compound  symmetry  system  method  remark  result
BaMgAg₂Zn₂  #164  -  r²SCAN  -  imaginary dielectric function ε2 (interband only) at 3 eV 12; imaginary dielectric function ε2 (interband only) at 5 eV 3.3
BaSr₂TiO₅  #71  (1 0 0)-oriented surface, top layer BaSr₂TiO₅, then BaSr₂TiO₅, from the bulk band edges  HSE  -  CBM depth below vacuum 0.30 eV
TiV5Sn2  P-4m2  -  r²SCAN  metallic, and in good metals electrons carry most of the heat  Pugh's ductility index (B/G) 1.88; longitudinal speed of sound 5.37 km s⁻¹; S-wave velocity VS 3.00 km s⁻¹; mean sound speed 3.34 km s⁻¹; characteristic Debye temperature Θ 392 K; minimum lattice thermal conductivity 0.99 W/(m·K)
SrSn0.25Ti0.75O3/NaTaO3 on SrTiO3(001)  -  -  a dielectric-dependent hybrid with spin–orbit coupling  this method failed a lab check: barrier for electrons  Ec(second layer) - Ec(first layer) 0.256 eV